DFT results

1. Be3B2O6 (space group No. 157): r2SCAN density ρ 3.04 g/cc, atomisation energy per atom 6.51 eV atom⁻¹
2. Co9H (space group No. 12): r2SCAN density ρ 9.00 g/cc, atomisation energy per atom 4.44 eV atom⁻¹, N(EF) 0.80 per eV per atom
3. Ti3Ir2Ga3 (space group No. 189): r2SCAN density ρ 9.73 g/cc, atomisation energy per atom 5.32 eV atom⁻¹, N(EF) 0.26 per eV per atom
4. NaLiI3 (space group No. 12): r2SCAN+rVV10 density ρ 4.10 g/cc, E_compound − E_competing phases 27 meV per atom, atomisation energy per atom 2.53 eV atom⁻¹
5. FeTe (space group No. 38): r2SCAN density ρ 7.06 g/cc, E_compound − E_competing phases 192 meV per atom, N(EF) 0.65 per eV per atom [observed: FeTe (P4/nmm): density = 6.8 g/cm³]
6. BaMn2O3 (space group No. 71): r2SCAN+U density ρ 5.75 g/cc, E_compound − E_competing phases -16 meV per atom
7. ReO3 (space group No. 221): r2SCAN density ρ 7.40 g/cc, E_compound − E_competing phases -329 meV per atom, N(EF) 0.26 per eV per atom [observed: ReO3 (D0_9, Pm-3m): density = 7.38 g/cm³]
8. BaSiS3 (space group No. 194): r2SCAN density ρ 3.87 g/cc, E_compound − E_competing phases 217 meV per atom, atomisation energy per atom 4.47 eV atom⁻¹
9. YBO3 (space group No. 182): r2SCAN density ρ 4.10 g/cc, atomisation energy per atom 7.10 eV atom⁻¹
10. Sn2NbS2 (space group No. 160): r2SCAN density ρ 5.89 g/cc, E_compound − E_competing phases 83 meV per atom, atomisation energy per atom 4.48 eV atom⁻¹, N(EF) 0.36 per eV per atom
11. ST12 Si: PBE density ρ 2.54 g/cc, E_compound − E_competing phases 165 meV per atom, atomisation energy per atom 4.39 eV atom⁻¹ [observed: Si (Fd-3m): cohesive energy = 439 kJ/mol (enthalpy of atomization); Si (α): density = 2.33 g/cm³ (298 K)]
12. PtInSn (space group No. 216): r2SCAN+rVV10 density ρ 10.86 g/cc, atomisation energy per atom 4.64 eV atom⁻¹, N(EF) 0.30 per eV per atom
13. Po2O3(CO3) (space group No. 36): r2SCAN+rVV10 density ρ 6.97 g/cc, E_compound − E_competing phases 34 meV per atom, atomisation energy per atom 4.50 eV atom⁻¹
14. ordered Cd0.5Zn0.5Te (space group No. 122): r2SCAN density ρ 5.64 g/cc, E_compound − E_competing phases 4 meV per atom, atomisation energy per atom 2.33 eV atom⁻¹
15. HfZrSeS5 (space group No. 6): r2SCAN+rVV10 density ρ 5.00 g/cc, E_compound − E_competing phases 14 meV per atom, atomisation energy per atom 5.23 eV atom⁻¹
16. MgVS2 (space group No. 166): r2SCAN density ρ 3.43 g/cc, E_compound − E_competing phases 61 meV per atom, atomisation energy per atom 4.51 eV atom⁻¹